{"compound": "Ga2LuAlO6", "space_group": "R3", "method": "SevenNet-l3i5 (machine-learned potential)", "unit cell volume (hexagonal axes, 30 atoms) [Å³]": 312.9}